First-principles data

According to r2SCAN, BaPtZnGe2 in I-4m2 has an average volume of barium atoms by Bader partitioning of 25.1 Å^3, an average volume of platinum atoms by Bader partitioning of 24.6 Å^3, an average volume of zinc atoms by Bader partitioning of 15.3 Å^3 and an average volume of germanium atoms by Bader partitioning of 21.3 Å^3.

At the r²SCAN+rVV10 level, PbZnInCl₅ in C2/c, No. 15 shows an average volume of lead atoms by Bader partitioning of 24.4 Å^3, an average volume of zinc atoms by Bader partitioning of 12.7 Å^3, an average volume of indium atoms by Bader partitioning of 32.7 Å^3 and an average volume of chlorine atoms by Bader partitioning of 33.6 Å^3.

At the r2SCAN level, InRhO₃ in Pnma, No. 62 shows an average volume of indium atoms by Bader partitioning of 11.6 Å^3, an average volume of rhodium atoms by Bader partitioning of 11.6 Å^3 and an average volume of oxygen atoms by Bader partitioning of 10.7 Å^3.

According to r2SCAN, Ag₅Ga in C2/m, No. 12 has an average volume of silver atoms by Bader partitioning of 17.3 Å^3 and an average volume of gallium atoms by Bader partitioning of 15.5 Å^3.

According to r2SCAN, PdPt₈Al₂ in C2/m, No. 12 has an average volume of palladium atoms by Bader partitioning of 14.3 Å^3, an average volume of platinum atoms by Bader partitioning of 17.6 Å^3 and an average volume of aluminum atoms by Bader partitioning of 4.6 Å^3.

According to r2SCAN, NpCo₂Si₂ in I4/mmm, No. 139 has an average volume of neptunium atoms by Bader partitioning of 19.1 Å^3, an average volume of cobalt atoms by Bader partitioning of 13.1 Å^3 and an average volume of silicon atoms by Bader partitioning of 14.2 Å^3.

At the r²SCAN+rVV10 level, Tl₂OsBr₂Cl₄ in C2/m, No. 12 shows an average volume of thallium atoms by Bader partitioning of 29.4 Å^3, an average volume of osmium atoms by Bader partitioning of 14.1 Å^3, an average volume of bromine atoms by Bader partitioning of 30.4 Å^3 and an average volume of chlorine atoms by Bader partitioning of 26.7 Å^3.

At the r2SCAN level, Ba₃Pt₄In₂ in C2/m, No. 12 shows an average volume of barium atoms by Bader partitioning of 25.9 Å^3, an average volume of platinum atoms by Bader partitioning of 29.6 Å^3 and an average volume of indium atoms by Bader partitioning of 22.1 Å^3.